Simulation summary

Calculations on AgGa5Se8 [P-42m] (at 300 K) with r2SCAN+rVV10 yield a median free path (heat carriers) of 31 nm, a median speed (heat carriers) of 1.6 km/s and a median lifetime (heat carriers) of 17 ps.